DFT results

With r2SCAN+U, we obtain for Bi2NiMnO6 [R3] a magnitude of the spin contribution to the nickel magnetic moment in the presence of SOC of 1.65 μ_B, a magnitude of the spin contribution to the manganese magnetic moment in the presence of SOC of 2.74 μ_B and a net spin magnetisation including spin-orbit coupling of 4.99 μB per formula unit.